Within r2SCAN+rVV10 with HSE06 band edges, As on Te's site in Bi3SbTe6 (space group R-3m) (site 6c at 0 0 0.21, in the growth that favours it most) is found to have an E_form at the VBM (q = +1) of 1.46 eV, an E_form at the VBM (q = 0) of 0.73 eV and an E_form at the VBM (q = -1) of 0.74 eV.
Within DFT (r2SCAN), LiYbSb (space group No. 62) is found to have a CIELAB lightness of 65, an a* coordinate in CIELAB color space of -1, a b* coordinate in CIELAB colour space of -7 and a CIELAB chroma of 7.